First-principles data

Task: estimate the r²SCAN result for MgP8N14 in Cmcm.
Answer: Pugh's ductility index (B/G) 1.33, longitudinal sound velocity v$_L$ 8.87 km s⁻¹, shear sound velocity 5.43 km s⁻¹, mean sound speed 6.00 km s⁻¹, Θ$_D$ 810 K and minimum lattice thermal conductivity 2.3 W m-1 K-1

Q: What does r²SCAN give for orthorhombic Al$_4$Tb in Imma (remark: metallic, and in good metals electrons carry most of the heat)?
A: The Pugh's ductility index (B/G) is 1.39, the longitudinal sound velocity v$_L$ is 5.86 km s⁻¹, the shear sound velocity is 3.55 km s⁻¹, the mean sound speed is 3.93 km s⁻¹, the Θ$_D$ is 439 K and the minimum lattice thermal conductivity is 1.0 W m-1 K-1.

Q: What does r2SCAN+rVV10 give for monoclinic SbSe$_4$Zr in C2/m (remark: metallic, and in good metals electrons carry most of the heat)?
A: The Pugh's ductility index (B/G) is 1.89, the longitudinal sound velocity v$_L$ is 3.17 km s⁻¹, the shear sound velocity is 1.76 km s⁻¹, the mean sound speed is 1.96 km s⁻¹, the Θ$_D$ is 195 K and the minimum lattice thermal conductivity is 0.42 W m-1 K-1.

Q: What does r²SCAN give for tetragonal Ca$_2$InNSn in P4/mmm (remark: metallic, and in good metals electrons carry most of the heat)?
A: The Pugh's ductility index (B/G) is 1.45, the longitudinal sound velocity v$_L$ is 4.98 km s⁻¹, the shear sound velocity is 2.99 km s⁻¹, the mean sound speed is 3.30 km s⁻¹, the Θ$_D$ is 352 K and the minimum lattice thermal conductivity is 0.78 W m-1 K-1.

Q: What does r²SCAN give for cubic CuInRhZn in F-43m (remark: metallic, and in good metals electrons carry most of the heat)?
A: The Pugh's ductility index (B/G) is 6.16, the longitudinal sound velocity v$_L$ is 4.29 km s⁻¹, the shear sound velocity is 1.57 km s⁻¹, the mean sound speed is 1.78 km s⁻¹, the Θ$_D$ is 216 K and the minimum lattice thermal conductivity is 0.69 W m-1 K-1.

Q: What does r²SCAN give for monoclinic B$_2$O$_4$Zn in C2/c?
A: The Pugh's ductility index (B/G) is 1.99, the longitudinal sound velocity v$_L$ is 7.14 km s⁻¹, the shear sound velocity is 3.92 km s⁻¹, the mean sound speed is 4.37 km s⁻¹, the Θ$_D$ is 650 K and the minimum lattice thermal conductivity is 2.1 W m-1 K-1.

Task: estimate the r²SCAN result for tetragonal Ag$_2$CuSc in I-4m2 (remark: metallic, and in good metals electrons carry most of the heat).
Answer: Pugh's ductility index (B/G) 2.77, longitudinal sound velocity v$_L$ 4.40 km s⁻¹, shear sound velocity 2.17 km s⁻¹, mean sound speed 2.44 km s⁻¹, Θ$_D$ 284 K and minimum lattice thermal conductivity 0.74 W m-1 K-1

Q: What does r²SCAN give for BaAs2O6 in P-31m?
A: The Pugh's ductility index (B/G) is 2.04, the longitudinal sound velocity v$_L$ is 6.16 km s⁻¹, the shear sound velocity is 3.35 km s⁻¹, the mean sound speed is 3.74 km s⁻¹, the Θ$_D$ is 467 K and the minimum lattice thermal conductivity is 1.3 W m-1 K-1.

Q: What does r²SCAN give for BaNi8P4 in I4/m (remark: metallic, and in good metals electrons carry most of the heat)?
A: The Pugh's ductility index (B/G) is 2.27, the longitudinal sound velocity v$_L$ is 5.94 km s⁻¹, the shear sound velocity is 3.13 km s⁻¹, the mean sound speed is 3.50 km s⁻¹, the Θ$_D$ is 438 K and the minimum lattice thermal conductivity is 1.2 W m-1 K-1.

Q: What does r²SCAN give for tetragonal Ge$_3$Ni$_4$SbY$_2$ in P-4m2 (remark: metallic, and in good metals electrons carry most of the heat)?
A: The Pugh's ductility index (B/G) is 2.77, the longitudinal sound velocity v$_L$ is 4.97 km s⁻¹, the shear sound velocity is 2.45 km s⁻¹, the mean sound speed is 2.75 km s⁻¹, the Θ$_D$ is 321 K and the minimum lattice thermal conductivity is 0.84 W m-1 K-1.

Q: What does r²SCAN give for tetragonal Pd$_4$Pt$_4$Sb in I4/mmm (remark: metallic, and in good metals electrons carry most of the heat)?
A: The Pugh's ductility index (B/G) is 4.25, the longitudinal sound velocity v$_L$ is 4.21 km s⁻¹, the shear sound velocity is 1.78 km s⁻¹, the mean sound speed is 2.01 km s⁻¹, the Θ$_D$ is 240 K and the minimum lattice thermal conductivity is 0.70 W m-1 K-1.

Q: What does r²SCAN give for monoclinic Ag$_2$CdS$_3$SeSi in Cm?
A: The Pugh's ductility index (B/G) is 3.60, the longitudinal sound velocity v$_L$ is 4.11 km s⁻¹, the shear sound velocity is 1.85 km s⁻¹, the mean sound speed is 2.09 km s⁻¹, the Θ$_D$ is 219 K and the minimum lattice thermal conductivity is 0.54 W m-1 K-1.

Q: What does r²SCAN give for SrRu2Ga2B in P4/mmm (remark: metallic, and in good metals electrons carry most of the heat)?
A: The Pugh's ductility index (B/G) is 1.38, the longitudinal sound velocity v$_L$ is 5.65 km s⁻¹, the shear sound velocity is 3.43 km s⁻¹, the mean sound speed is 3.79 km s⁻¹, the Θ$_D$ is 441 K and the minimum lattice thermal conductivity is 1.1 W m-1 K-1.

Q: What does r2SCAN+rVV10 give for stannite Cu$_2$GeHgTe$_4$?
A: The Pugh's ductility index (B/G) is 2.43, the longitudinal sound velocity v$_L$ is 3.55 km s⁻¹, the shear sound velocity is 1.83 km s⁻¹, the mean sound speed is 2.05 km s⁻¹, the Θ$_D$ is 201 K and the minimum lattice thermal conductivity is 0.43 W m-1 K-1.

Q: What does r²SCAN give for hexagonal AlCu$_2$Y in P6$_3$/mmc (remark: metallic, and in good metals electrons carry most of the heat)?
A: The Pugh's ductility index (B/G) is 2.10, the longitudinal sound velocity v$_L$ is 5.01 km s⁻¹, the shear sound velocity is 2.71 km s⁻¹, the mean sound speed is 3.02 km s⁻¹, the Θ$_D$ is 348 K and the minimum lattice thermal conductivity is 0.87 W m-1 K-1.

Task: estimate the r2SCAN+rVV10 result for monoclinic As$_2$La$_6$SbTe$_3$ in C2/m (remark: metallic, and in good metals electrons carry most of the heat).
Answer: Pugh's ductility index (B/G) 1.82, longitudinal sound velocity v$_L$ 4.15 km s⁻¹, shear sound velocity 2.34 km s⁻¹, mean sound speed 2.60 km s⁻¹, Θ$_D$ 243 K and minimum lattice thermal conductivity 0.48 W m-1 K-1

Q: What does r²SCAN give for rhombohedral ordered Mg$_{0.5}$Zn$_{0.5}$In in R3m (remark: metallic, and in good metals electrons carry most of the heat)?
A: The Pugh's ductility index (B/G) is 2.86, the longitudinal sound velocity v$_L$ is 3.43 km s⁻¹, the shear sound velocity is 1.68 km s⁻¹, the mean sound speed is 1.88 km s⁻¹, the Θ$_D$ is 200 K and the minimum lattice thermal conductivity is 0.48 W m-1 K-1.

Q: What does r2SCAN+rVV10 give for monoclinic Br$_4$Nb in C2/m?
A: The Pugh's ductility index (B/G) is 1.80, the longitudinal sound velocity v$_L$ is 2.61 km s⁻¹, the shear sound velocity is 1.47 km s⁻¹, the mean sound speed is 1.64 km s⁻¹, the Θ$_D$ is 159 K and the minimum lattice thermal conductivity is 0.33 W m-1 K-1.

Task: estimate the r²SCAN result for orthorhombic In$_2$IrO$_6$ in Pnnm.
Answer: Pugh's ductility index (B/G) 2.65, longitudinal sound velocity v$_L$ 4.97 km s⁻¹, shear sound velocity 2.49 km s⁻¹, mean sound speed 2.79 km s⁻¹, Θ$_D$ 351 K and minimum lattice thermal conductivity 0.99 W m-1 K-1

Task: estimate the r²SCAN result for orthorhombic Ag$_5$BiS$_4$ in Pmmn.
Answer: Pugh's ductility index (B/G) 3.44, longitudinal sound velocity v$_L$ 2.67 km s⁻¹, shear sound velocity 1.22 km s⁻¹, mean sound speed 1.38 km s⁻¹, Θ$_D$ 147 K and minimum lattice thermal conductivity 0.37 W m-1 K-1

Task: estimate the r²SCAN result for rhombohedral SeY$_2$Zn$_2$ in R-3m (remark: metallic, and in good metals electrons carry most of the heat).
Answer: Pugh's ductility index (B/G) 2.09, longitudinal sound velocity v$_L$ 4.62 km s⁻¹, shear sound velocity 2.50 km s⁻¹, mean sound speed 2.79 km s⁻¹, Θ$_D$ 296 K and minimum lattice thermal conductivity 0.68 W m-1 K-1

Q: What does r2SCAN+U give for tetragonal CdO$_4$V$_2$ in I4$_1$/a?
A: The Pugh's ductility index (B/G) is 3.49, the longitudinal sound velocity v$_L$ is 6.55 km s⁻¹, the shear sound velocity is 2.98 km s⁻¹, the mean sound speed is 3.36 km s⁻¹, the Θ$_D$ is 440 K and the minimum lattice thermal conductivity is 1.3 W m-1 K-1.

Task: estimate the r2SCAN+rVV10 result for monoclinic Hf$_2$Se$_6$Zr in C2/m.
Answer: Pugh's ductility index (B/G) 1.86, longitudinal sound velocity v$_L$ 2.96 km s⁻¹, shear sound velocity 1.65 km s⁻¹, mean sound speed 1.84 km s⁻¹, Θ$_D$ 185 K and minimum lattice thermal conductivity 0.40 W m-1 K-1

Q: What does r²SCAN give for triclinic Ba$_2$PdSr$_8$ in P-1 (remark: metallic, and in good metals electrons carry most of the heat)?
A: The Pugh's ductility index (B/G) is 1.80, the longitudinal sound velocity v$_L$ is 2.61 km s⁻¹, the shear sound velocity is 1.47 km s⁻¹, the mean sound speed is 1.64 km s⁻¹, the Θ$_D$ is 129 K and the minimum lattice thermal conductivity is 0.22 W m-1 K-1.

Task: estimate the r²SCAN result for alpha-BLi$_3$O$_3$.
Answer: Pugh's ductility index (B/G) 1.78, longitudinal sound velocity v$_L$ 8.00 km s⁻¹, shear sound velocity 4.54 km s⁻¹, mean sound speed 5.04 km s⁻¹, Θ$_D$ 733 K and minimum lattice thermal conductivity 2.3 W m-1 K-1

Q: What does r²SCAN give for tetragonal ordered Hf$_{0.5}$Zr$_{4.5}$In in P4/mmm (remark: metallic, and in good metals electrons carry most of the heat)?
A: The Pugh's ductility index (B/G) is 2.00, the longitudinal sound velocity v$_L$ is 4.67 km s⁻¹, the shear sound velocity is 2.56 km s⁻¹, the mean sound speed is 2.85 km s⁻¹, the Θ$_D$ is 300 K and the minimum lattice thermal conductivity is 0.68 W m-1 K-1.

Q: What does r²SCAN give for Ti4Co4Ge7 in I4/mmm (remark: metallic, and in good metals electrons carry most of the heat)?
A: The Pugh's ductility index (B/G) is 1.67, the longitudinal sound velocity v$_L$ is 6.41 km s⁻¹, the shear sound velocity is 3.70 km s⁻¹, the mean sound speed is 4.11 km s⁻¹, the Θ$_D$ is 511 K and the minimum lattice thermal conductivity is 1.3 W m-1 K-1.

Q: What does r²SCAN give for orthorhombic CuPd$_6$Zn$_2$ in Fmmm (remark: metallic, and in good metals electrons carry most of the heat)?
A: The Pugh's ductility index (B/G) is 3.30, the longitudinal sound velocity v$_L$ is 4.68 km s⁻¹, the shear sound velocity is 2.17 km s⁻¹, the mean sound speed is 2.44 km s⁻¹, the Θ$_D$ is 301 K and the minimum lattice thermal conductivity is 0.86 W m-1 K-1.

Q: What does r²SCAN give for rhombohedral As$_2$LaNi$_4$ in R-3m (remark: metallic, and in good metals electrons carry most of the heat)?
A: The Pugh's ductility index (B/G) is 4.23, the longitudinal sound velocity v$_L$ is 4.76 km s⁻¹, the shear sound velocity is 2.02 km s⁻¹, the mean sound speed is 2.28 km s⁻¹, the Θ$_D$ is 274 K and the minimum lattice thermal conductivity is 0.80 W m-1 K-1.

Q: What does r²SCAN give for rhombohedral ordered Hf$_{0.25}$Zr$_{0.75}$Sb in R3 (remark: metallic, and in good metals electrons carry most of the heat)?
A: The Pugh's ductility index (B/G) is 1.83, the longitudinal sound velocity v$_L$ is 4.74 km s⁻¹, the shear sound velocity is 2.67 km s⁻¹, the mean sound speed is 2.97 km s⁻¹, the Θ$_D$ is 312 K and the minimum lattice thermal conductivity is 0.70 W m-1 K-1.

Q: What does r²SCAN give for tetragonal Mg$_5$Ni$_4$Y$_9$ in P4/mmm (remark: metallic, and in good metals electrons carry most of the heat)?
A: The Pugh's ductility index (B/G) is 2.33, the longitudinal sound velocity v$_L$ is 4.39 km s⁻¹, the shear sound velocity is 2.29 km s⁻¹, the mean sound speed is 2.56 km s⁻¹, the Θ$_D$ is 264 K and the minimum lattice thermal conductivity is 0.60 W m-1 K-1.

Q: What does r²SCAN give for tetragonal O$_4$Pd$_2$Sr in I4$_1$/a (remark: metallic, and in good metals electrons carry most of the heat)?
A: The Pugh's ductility index (B/G) is 2.69, the longitudinal sound velocity v$_L$ is 4.98 km s⁻¹, the shear sound velocity is 2.48 km s⁻¹, the mean sound speed is 2.78 km s⁻¹, the Θ$_D$ is 350 K and the minimum lattice thermal conductivity is 0.99 W m-1 K-1.